Calculated properties

r2SCAN meta-GGA predicts that Pd$_4$Zn$_3$Al$_2$ (C2/m, no. 12) has a colour CIELAB (L*) of 83, a colour CIELAB (a*) of 0.00, a colour CIELAB (b*) of 24 and a colour CIELAB (C*) of 24.

r2SCAN meta-GGA predicts that HoPtAl (Pnma, no. 62) has a colour CIELAB (L*) of 77, a colour CIELAB (a*) of 5, a colour CIELAB (b*) of 2 and a colour CIELAB (C*) of 5.

r2SCAN meta-GGA gives Zr$_2$TaRh$_3$ (Immm, no. 71) a colour CIELAB (L*) of 77, a colour CIELAB (a*) of 0.00, a colour CIELAB (b*) of 2 and a colour CIELAB (C*) of 2.

r2SCAN meta-GGA predicts that BaIn$_2$Sn$_2$ (I4/mmm, no. 139) has a colour CIELAB (L*) of 83, a colour CIELAB (a*) of -2, a colour CIELAB (b*) of 1 and a colour CIELAB (C*) of 3.

r2SCAN meta-GGA gives Y$_{12}$InGa$_6$ (Im-3, no. 204) a colour CIELAB (L*) of 80, a colour CIELAB (a*) of 2, a colour CIELAB (b*) of 1 and a colour CIELAB (C*) of 2.

r2SCAN meta-GGA gives TbPtIn (P-62m) a colour CIELAB (L*) of 76, a colour CIELAB (a*) of -2, a colour CIELAB (b*) of 0.00 and a colour CIELAB (C*) of 2.

r2SCAN meta-GGA gives Ba$_5$Pt$_2$Zn$_5$ (C2/m, no. 12) a colour CIELAB (L*) of 77, a colour CIELAB (a*) of 4, a colour CIELAB (b*) of 9 and a colour CIELAB (C*) of 10.

r2SCAN meta-GGA predicts that Ti$_6$TaIr$_5$ (Immm, no. 71) has a colour CIELAB (L*) of 83, a colour CIELAB (a*) of -2, a colour CIELAB (b*) of 8 and a colour CIELAB (C*) of 8.

r2SCAN meta-GGA gives CaPt$_2$Al$_3$ (C2/m, no. 12) a colour CIELAB (L*) of 86, a colour CIELAB (a*) of -2, a colour CIELAB (b*) of 17 and a colour CIELAB (C*) of 17.

r2SCAN meta-GGA predicts that RhIr$_2$ (P-3m1, no. 164) has a colour CIELAB (L*) of 90, a colour CIELAB (a*) of -1, a colour CIELAB (b*) of 0.00 and a colour CIELAB (C*) of 1.

r2SCAN meta-GGA predicts that RhTi$_2$S$_4$ (C2/m, no. 12) has a colour CIELAB (L*) of 70, a colour CIELAB (a*) of 6, a colour CIELAB (b*) of 8 and a colour CIELAB (C*) of 10.

r2SCAN meta-GGA gives Rh$_3$BiTe (Pmc2$_1$, no. 26) a colour CIELAB (L*) of 80, a colour CIELAB (a*) of 0.00, a colour CIELAB (b*) of 4 and a colour CIELAB (C*) of 4.